Ba2CaNpS6 [P21/c] | r2SCAN+rVV10 | separation of the two highest valence bands in the VBM spin channel 0.00 eV
ErPt2Si [Pnma, #62] | r²SCAN | average Bader volume per Er atom 14.2 Å^3 | average Bader volume per Pt atom 21.4 Å^3 | average Bader volume per Si atom 11.4 Å^3
MnNi2Al [Fm-3m, #225] | LDA (remark: without LO-TO splitting) | top zone-centre optical mode 334 cm-1
Tl3(B12H12)Cl [R-3m, #166] | r2SCAN shifted to the HSE06 gap+SOC | no(589 nm) 2.10 | refractive index along the c axis at 589 nm 2.09